Calculated properties

Crystal	Symmetry	Theory	Result
AgAuS2	P21/c	r2SCAN	volume of the conventional unit cell 331.7 Å³; number of formula units Z 4; volume per atom 20.73 Å³
Li2SrPbP2	P-3m1	PBEsol	volume of the conventional unit cell 124.2 Å³; number of atoms in the cell 6; volume per atom 20.69 Å³
AgCuHgGeS4	I-4	B3PW91	volume of the conventional unit cell 348.9 Å³; number of formula units Z 2; volume per atom 21.80 Å³
ordered AlP0.25As0.5Sb0.25	Pmm2	PBEsol	volume of the conventional unit cell (8 atoms) 189.9 Å³